Simulation summary

compound	space group	system	theory	remark	result	experiment
Cu3Cs2Te2F	#166	-	DFT (PBE)	-	volume 33.9 Å³ per atom	-
Ac2CeO4F2	#164	-	r2SCAN+rVV10	-	volume 16.1 Å³ per atom	-
AlAuV	#194	-	r2SCAN meta-GGA	-	crystal density 9.66 g/cm³; E_coh 4.29 eV/atom; density of states at the Fermi energy 0.60 per eV per atom	-
orthorhombic germanium(II) sulfide	#62	nanosheet, 3-layer-thick film	vdW-DF-C09	-	energy of cleavage 0.67 J m⁻²	-
CaBaNH	#186	-	r2SCAN+rVV10	-	pressure coefficient of the mean refractive index 20.12 10⁻³ per GPa; max. stress optical coefficient (SOC) 12.13 per TPa; max. AOFM for longitudinal acoustic waves 33.67 10⁻¹⁵ s³/kg; Brillouin figure (n⁷p²/ρv)_max 857 10⁻⁹ m² s/kg	-
GaZnSc	#62	-	r2SCAN meta-GGA	-	ΔEf -0.58 eV/atom	-
IrVSi	#216	-	r2SCAN+rVV10	-	incompressibility 223 GPa	-
NaLiZnO2	C2/m	-	r2SCAN meta-GGA	-	r2SCAN-calculated ε_inf 3.20	-
Hg2AsOF5	#6	-	r2SCAN+D4	-	magnetization M 0.00 μ_B/atom	-
TiNaCl4	#14	-	r2SCAN+rVV10	-	crystal density 2.55 g/cm³; energy relative to the most stable decomposition products 24 meV atom⁻¹; E_coh 3.90 eV/atom	-
Al5BN6	#156	external pressure of 7.5 GPa	PBE0@PBE	-	calculated minimum direct energy gap 6.570 eV	-
MgAl2O4 spinel	Fd-3m	-1% uniaxial strain along [001]	DFT (PBEsol)	doubtful	hole effective mass mh* harmonically averaged over directions 3.339 mₑ	-
3C-SiC	F-43m	at 6 GPa	DFT-LDA	-	hole effective mass mh* harmonically averaged over directions 0.522 mₑ	SiC (3C, F-43m) at ambient pressure: hole mass = 0.45 m_e
GaAl2P3	I-4m2	-	DFT (PBEsol)	without LO-TO splitting	maximum zone-center phonon frequency (no LO-TO splitting) 448 cm-1	-
B20 CoSi	P213	-	r2SCAN meta-GGA	-	spin polarization of the current (negative for minority spin) 0.0 %	-
V4Cs2O11	#5	-	r2SCAN+rVV10	-	magnetization M 0.00 μ_B/atom	-
GaAlY4N6	#8	in the unit cell of In4AlGaN6	DFT (PBE)	doubtful	hole effective mass mh* harmonically averaged over directions 2.054 mₑ	-
Be2Cu2Co	#139	-	PBEsol with the coupling to phonons	-	Sommerfeld coefficient 3.12 mJ/(mol K²)	-
UO3H3Br	R3m	-	the learned potential PET-OMATPES, at its own relaxed structure and not DFT's	-	MLIP-relaxed volume 12.08 Å³ per atom; formation energy ΔEf with structures relaxed and evaluated by a machine-learned interatomic potential -1.804 eV/atom; formation energy with respect to competing phases, with relaxations and energies from the same ML interatomic potential 91 meV atom⁻¹	-
YbSbO4	#109	-	HSE06 hybrid DFT	-	magnetization M 0.17 μ_B/atom	-
Nb3Sb	Pm-3n	-3.6% uniaxial strain along [001], other dimensions held	PET-MAD-S 1.6 (machine-learned potential)	-	strain energy 23.62 meV atom⁻¹; axial stress under uniaxial loading (tensile positive) -11.97 GPa	-
AuTh	#63	(001) biaxial strain, ε = +1%	r2SCAN+SOC	-	density of electronic states g(E) within roughly 0.2 eV on either side of the Fermi level 1.020 states/eV per atom; ⟨vF⟩ 3.220 10⁵ m/s	-
RhPSe	#198	-	r2SCAN+rVV10	-	crystal density 7.21 g/cm³; E_coh 4.78 eV/atom	density = 7.26 g/cm³ (pyrite type, 298 K, ordered, X-ray density)
CoLiAs	#129	-	r2SCAN+rVV10	-	crystal density 5.64 g/cm³; energy relative to the most stable decomposition products 9 meV atom⁻¹; E_coh 3.68 eV/atom; density of states at the Fermi energy 0.59 per eV per atom	-